Simulation summary

With DFT-r2SCAN, we obtain for TlLa2MgN [No. 123] a unit cell volume of 120.0 Å³ and a number of atoms in the cell of 5. With DFT-PBEsol, we obtain for Ga5YLa4 [No. 123] a cell volume of 248.0 Å³ and a number of formula units Z of 1. With rMS-RPBEl, we obtain for Y6LuScO2 [Fm-3m] a unit cell volume of 956.1 Å³ and a number of formula units Z of 4. Calculations on Pt4PdW [No. 47] with DFT-r2SCAN yield a cell volume V (Z = 1) of 91.20 Å³ and a volume per atom of 15.20 Å³.